Calculated properties

PBE predicts that MnNiAgAl (P4mm) has a unit cell volume (4 atoms) of 55.77 Å³.